Calculated properties

Task: estimate the r2SCAN shifted to the HSE06 gap result for tetragonal RuGaSbO6 (No. 102).
Answer: calculated excess of the optical onset over the energy gap 0.36 eV, absorption threshold for vertical transitions at α = 10 μm⁻¹ 3.29 eV, absorption coefficient at 589 nm from direct transitions 0.00 per μm and ideal solar conversion efficiency of a 0.5 micron thick PV cell without phonon-assisted absorption 8.7 %